DFT results

Within r2SCAN, YCu₂InO₄ (#164) is found to have a static dielectric constant of 9.3.

Within r2SCAN, Zn4B6O12S (I-43m) is found to have a static dielectric constant of 7.4.

Within PBEsol, Li2TiF6 (P42/mnm) (at 6 GPa) is found to have a static dielectric constant of 7.5.

KAl(CO3)(OH)2 (Cmcm) was studied in r2SCAN, where its static dielectric constant equals 5.6.